Computed values

In the lab, Hf2Si (I4/mcm) shows a formation enthalpy of -190 kJ/mol (298 K). With PET-OMat-S (machine-learned potential), we obtain for Hf2Si in I4/mcm a formation energy of -0.74 eV per atom.
Calculations on the neutral magnesium vacancy (V_Mg) in AgMg2AlTe4 in I-42m (Mg-rich) with r2SCAN+rVV10 yield a unrelaxed formation energy of 4.09 eV and a change of net moment of 2 μB.
With DFT-r2SCAN, we obtain for Zr3GeCN in P-3m1 a formation energy of -1.22 eV per atom.
With r2SCAN+rVV10, we obtain for CoMn2S3 in Pmmn a volume of 17.7 Å³ per atom.
Calculations on SrGeF in R-3m with DFT-HSE06 yield a density of 4.718 g/cm³, a mean distance to the nearest neighbour of 2.533 Å, a lattice constant a of 4.087 Å, a lattice constant c of 26.17 Å and a mean distance from the Ge site to its first shell of neighbours of 2.565 Å.
Calculations on a neutral Al interstitial in CoPt2Al4 in R-3m (28-atom cell, from the pure elements) with r2SCAN+rVV10 yield a formation energy of 1.38 eV.
Calculations on RbLi2MnCl6 in P1 with r2SCAN+U+rVV10 yield an electron mass (at 10° from a) of 3.4 m_e, an electron mass (at 20° from [01−1]) of 6.6 m_e and an electron mass (at 16° from [1−1−1]) of 22 m_e.
With r2SCAN+rVV10, we obtain for C12H8O3S in P-1 an electron density of states mass of 3.2 m_e, an effective density of conduction states at 300 K of 1.4e+20 per cm³, a distance to the next conduction band of 0.39 eV, a hole mass of 8.4 m_e, a hole density of states mass of 8.9 m_e and an effective density of valence states at 300 K of 6.6e+20 per cm³.
With r2SCAN+rVV10 shifted to the HSE06 gap, we obtain for C6H7NO3S in Pca21 a refractive index at long wavelengths of 1.68, an electronic permittivity of 2.82, a refractive index at 589 nm of 1.71, a birefringence at long wavelengths of 0.174, a birefringence at 589 nm of 0.196 and a Abbe number of 31.
With full matrix elements in PBEsol, on HSE06's bands, we obtain for molybdenite (MoS2) in P63/mmc a hole mobility from full matrix elements of 420 cm²/(V s).
Calculations on Cu2AsF6 in C2/c with DFT-HSE06 yield a sizes of the largest moments within atomic spheres (Cu) of 0.44 μB.
With DFT-HSE06, we obtain for La on Sr's site in Sr2AlNbO6 in Fm-3m (remark: further charges may be stable) a transition level above valence band (+1/0) of 4.12 eV and a transition level below conduction band (+1/0) of 0.39 eV.